First-principles data

Calculations on the (0 0 1) face of CuBr-IV with r2SCAN+rVV10 yield a surface electron affinity χ at the slab's level of theory of 3.99 eV and a surface IP from the functional used for the slab of 5.31 eV.